Ti<sub>6</sub>CoSb<sub>2</sub> (P-62m, hexagonal)
functional: DFT-r2SCAN
distance to the convex hull: 15 meV atom⁻¹
crystal binding energy relative to isolated atoms: 4.67 eV atom⁻¹
Fermi-level density of states: 0.58 per eV per atom
γ<sub>bare</sub>: 12.24 mJ/(mol K²)
crystal density: 6.26 g/cm³
SOC-corrected formation energy: -0.456 eV atom⁻¹